Calculated properties

Q: What does r²SCAN give for Ge₃InSr₂Zn₄ in P4̄m2, tetragonal?
A: The energy above hull is 2 meV/atom, the cohesive energy is 2.77 eV/atom, the states at Fermi level is 0.21 per eV per atom, the unenhanced Sommerfeld coefficient is 4.9 mJ/(mol K²) and the density is 6.10 g/cm³.

Q: What does r²SCAN give for inverse Heusler AlCuFe₂?
A: The energy above hull is 81 meV/atom, the cohesive energy is 4.31 eV/atom, the states at Fermi level is 0.47 per eV per atom, the unenhanced Sommerfeld coefficient is 4.40 mJ/(mol K²) and the density is 6.89 g/cm³.

Task: estimate the r²SCAN result for CuIn₄Rh₃ in I4/mmm, tetragonal.
Answer: energy above hull 77 meV/atom, cohesive energy 4.08 eV/atom, states at Fermi level 0.42 per eV per atom, unenhanced Sommerfeld coefficient 8.00 mJ/(mol K²) and density 10.45 g/cm³

Q: What does r²SCAN give for Co4RuGa5 in P4/mmm?
A: The energy above hull is 34 meV/atom, the cohesive energy is 4.15 eV/atom, the states at Fermi level is 0.26 per eV per atom, the unenhanced Sommerfeld coefficient is 6.0 mJ/(mol K²) and the density is 9.41 g/cm³.

Q: What does r²SCAN give for Hf₃Pt₄Ti in Pm, monoclinic?
A: The energy above hull is 27 meV/atom, the cohesive energy is 6.95 eV/atom, the states at Fermi level is 0.60 per eV per atom, the unenhanced Sommerfeld coefficient is 11.36 mJ/(mol K²), the density is 15.67 g/cm³ and the formation energy with spin-orbit coupling is -1.141 eV/atom.

Q: What does r²SCAN give for La5Ni5Cu2 in C2/m?
A: The energy above hull is 44 meV/atom, the cohesive energy is 4.43 eV/atom, the states at Fermi level is 0.70 per eV per atom, the unenhanced Sommerfeld coefficient is 19.9 mJ/(mol K²) and the density is 7.32 g/cm³.

Task: estimate the r²SCAN result for GeMn₂W in I4/mmm, tetragonal.
Answer: energy above hull 238 meV/atom, cohesive energy 4.47 eV/atom, states at Fermi level 0.45 per eV per atom, unenhanced Sommerfeld coefficient 4.24 mJ/(mol K²), density 10.73 g/cm³ and formation energy with spin-orbit coupling 0.115 eV/atom

Task: estimate the r²SCAN result for Ag₄AlCa₅ in P4/mmm, tetragonal.
Answer: energy above hull 42 meV/atom, cohesive energy 2.81 eV/atom, states at Fermi level 0.63 per eV per atom, unenhanced Sommerfeld coefficient 15.0 mJ/(mol K²) and density 4.35 g/cm³

Task: estimate the r²SCAN+rVV10 result for Sr8GeBi5 in I-4.
Answer: energy above hull 80 meV/atom, cohesive energy 3.30 eV/atom, states at Fermi level 0.41 per eV per atom, unenhanced Sommerfeld coefficient 13.6 mJ/(mol K²), density 5.95 g/cm³ and formation energy with spin-orbit coupling -0.988 eV/atom

Q: What does r²SCAN give for Cu₂PaS₄Tl₂ in C2/m, monoclinic?
A: The energy above hull is 0.0 meV/atom, the cohesive energy is 4.29 eV/atom, the states at Fermi level is 0.18 per eV per atom, the unenhanced Sommerfeld coefficient is 3.87 mJ/(mol K²), the density is 7.26 g/cm³ and the formation energy with spin-orbit coupling is -0.907 eV/atom.

Q: What does r²SCAN give for InNi₂Sn₂ in Pmmn, orthorhombic?
A: The energy above hull is 93 meV/atom, the cohesive energy is 3.76 eV/atom, the states at Fermi level is 0.29 per eV per atom, the unenhanced Sommerfeld coefficient is 3.40 mJ/(mol K²), the density is 8.66 g/cm³ and the formation energy with spin-orbit coupling is -0.109 eV/atom.

Task: estimate the r²SCAN result for ReRuV₄ in P4/mmm, tetragonal.
Answer: energy above hull 0.0 meV/atom, cohesive energy 5.81 eV/atom, states at Fermi level 0.55 per eV per atom, unenhanced Sommerfeld coefficient 7.74 mJ/(mol K²), density 10.16 g/cm³ and formation energy with spin-orbit coupling -0.385 eV/atom

Task: estimate the r²SCAN result for CsFeSe₃V in P2₁/m, monoclinic.
Answer: energy above hull 66 meV/atom, cohesive energy 3.90 eV/atom, states at Fermi level 0.22 per eV per atom, unenhanced Sommerfeld coefficient 3.06 mJ/(mol K²) and density 5.01 g/cm³

Q: What does r²SCAN give for Mn₃V₂W in P4/mmm, tetragonal?
A: The energy above hull is 105 meV/atom, the cohesive energy is 4.55 eV/atom, the states at Fermi level is 0.69 per eV per atom, the unenhanced Sommerfeld coefficient is 9.78 mJ/(mol K²), the density is 9.35 g/cm³ and the formation energy with spin-orbit coupling is -0.051 eV/atom.

Q: What does r²SCAN give for In₄LiZr₃ in P4/mmm, tetragonal?
A: The energy above hull is 4 meV/atom, the cohesive energy is 3.95 eV/atom, the states at Fermi level is 0.49 per eV per atom, the unenhanced Sommerfeld coefficient is 9.20 mJ/(mol K²) and the density is 7.33 g/cm³.

Q: What does r²SCAN give for CoLa₂P in Amm2, orthorhombic?
A: The energy above hull is 154 meV/atom, the cohesive energy is 4.79 eV/atom, the states at Fermi level is 0.47 per eV per atom, the unenhanced Sommerfeld coefficient is 4.44 mJ/(mol K²) and the density is 6.31 g/cm³.

Q: What does r²SCAN give for HfIr₆Sc in P4/mmm, tetragonal?
A: The energy above hull is 8 meV/atom, the cohesive energy is 7.39 eV/atom, the states at Fermi level is 0.99 per eV per atom, the unenhanced Sommerfeld coefficient is 18.72 mJ/(mol K²), the density is 18.82 g/cm³ and the formation energy with spin-orbit coupling is -0.744 eV/atom.

Task: estimate the r²SCAN result for Co₂NNiZn in P4/mmm, tetragonal.
Answer: energy above hull 16 meV/atom, cohesive energy 4.16 eV/atom, states at Fermi level 0.40 per eV per atom, unenhanced Sommerfeld coefficient 4.70 mJ/(mol K²) and density 8.17 g/cm³

Q: What does r²SCAN give for As₃Ca₂PPd₄ in P4̄m2, tetragonal?
A: The energy above hull is 61 meV/atom, the cohesive energy is 4.04 eV/atom, the states at Fermi level is 0.42 per eV per atom, the unenhanced Sommerfeld coefficient is 9.8 mJ/(mol K²) and the density is 6.76 g/cm³.

Task: estimate the r²SCAN result for Mo₃Ti₄Zn in Pmmm, orthorhombic.
Answer: energy above hull 55 meV/atom, cohesive energy 4.75 eV/atom, states at Fermi level 1.09 per eV per atom, unenhanced Sommerfeld coefficient 20.48 mJ/(mol K²) and density 7.23 g/cm³

When Ga3Zr (tetragonal, I4/mmm) is measured, the Sommerfeld coefficient is 2.5 mJ/(mol K²).
Q: What does r²SCAN give for D023-Ga₃Zr in I4/mmm, tetragonal?
A: The energy above hull is 0.0 meV/atom, the cohesive energy is 4.07 eV/atom, the states at Fermi level is 0.21 per eV per atom, the unenhanced Sommerfeld coefficient is 2.00 mJ/(mol K²) and the density is 7.32 g/cm³.

Task: estimate the r²SCAN+rVV10 result for Bi8Se3 in R-3m.
Answer: energy above hull 7 meV/atom, cohesive energy 2.78 eV/atom, states at Fermi level 0.06 per eV per atom, unenhanced Sommerfeld coefficient 1.5 mJ/(mol K²), density 8.91 g/cm³ and formation energy with spin-orbit coupling -0.161 eV/atom

Task: estimate the r²SCAN result for Ag2AuSn in I-4m2.
Answer: energy above hull 57 meV/atom, cohesive energy 3.12 eV/atom, states at Fermi level 0.20 per eV per atom, unenhanced Sommerfeld coefficient 1.92 mJ/(mol K²), density 11.65 g/cm³ and formation energy with spin-orbit coupling -0.009 eV/atom

Q: What does r²SCAN give for AlPt₂Y in P6₃/mmc, hexagonal?
A: The energy above hull is 18 meV/atom, the cohesive energy is 6.03 eV/atom, the states at Fermi level is 0.49 per eV per atom, the unenhanced Sommerfeld coefficient is 4.56 mJ/(mol K²), the density is 11.27 g/cm³ and the formation energy with spin-orbit coupling is -1.234 eV/atom.